{"compound": "cubic ordered BaTa0.5Nb0.5O3", "space_group": "Fm-3m", "method": "r2SCAN", "cell volume (40 atoms) [Å³]": 551.3}
{"compound": "trigonal Mg6S2Se3Te", "space_group": "P3m1", "method": "LDA", "unit cell volume [Å³]": 301.6, "number of atoms in the cell": 12, "volume per atom [Å³]": 25.13}
{"compound": "GdCu2Si2", "space_group": "I4/mmm", "method": "r2SCAN", "unit cell volume [Å³]": 157.7, "number of formula units Z": 2, "volume per atom [Å³]": 15.77}
{"compound": "monoclinic Mn5Ga6", "space_group": "C2/m", "method": "r2SCAN", "unit cell volume [Å³]": 330.7, "number of formula units Z": 2}
{"compound": "SrBiO2Br", "space_group": "P21/m", "method": "SevenNet-0 (machine-learned potential)", "unit cell volume (10 atoms) [Å³]": 239.0, "volume per atom [Å³]": 23.90}
{"compound": "trigonal ordered In0.25Al0.75P0.5Sb0.5", "space_group": "P3m1", "method": "PBEsol", "cell volume [Å³]": 206.9, "number of atoms in the cell": 8}
{"compound": "monoclinic GaAlB2P4", "space_group": "Pm", "method": "PET-OMat-S (machine-learned potential)", "volume of the conventional unit cell [Å³]": 128.9, "number of formula units Z": 1}
{"compound": "Pb2CuO2Cl2", "space_group": "I4/mmm", "method": "r2SCAN+rVV10", "unit cell volume (14 atoms) [Å³]": 250.5}
{"compound": "cubic BaSrMgMoO6", "space_group": "F-43m", "method": "PET-MAD-S 1.6 (machine-learned potential)", "cell volume V (Z = 4) [Å³]": 512.4}
{"compound": "B3 BeTe", "method": "LDA", "unit cell volume (Z = 4) [Å³]": 171.5}
{"compound": "tetragonal CaIn4Zn2", "space_group": "I4/mmm", "method": "N12", "unit-cell volume (14 atoms) [Å³]": 319.9, "volume per atom [Å³]": 22.85}
{"compound": "rhombohedral Ta3Mo2", "space_group": "R-3m", "method": "PBEsol", "volume of the unit cell (hexagonal axes, Z = 3) [Å³]": 248.8, "volume per atom [Å³]": 16.59}
{"compound": "ZrNbMoCu", "space_group": "F-43m", "method": "SCAN", "volume of the conventional unit cell (16 atoms) [Å³]": 268.8}
{"compound": "orthorhombic Zn2VO4", "space_group": "Imma", "method": "r2SCAN+U", "unit-cell volume [Å³]": 295.7, "number of atoms in the cell": 28}
{"compound": "monoclinic Sn3SbTe6", "space_group": "P2_1/m", "method": "r2SCAN+rVV10", "unit cell volume [Å³]": 659.6, "number of atoms in the cell": 20, "volume per atom [Å³]": 32.98}
{"compound": "monoclinic TaI3Br", "space_group": "C2/m", "method": "LDA", "cell volume [Å³]": 621.7, "number of atoms in the cell": 20}